DFT results

According to DFT (r2SCAN), LaNi2Sn2 (P4/nmm) has a nearest neighbours (Ni–Sn) of 2.54 Å and a nearest neighbours (La–Ni) of 3.31 Å.